formula & symmetry & method & conventional cell volume [Å³] & number of formula units Z \\
\hline
TaMo2 & Fmmm & PET-MAD-S 1.6 (machine-learned potential) & 196.8 & 4 \\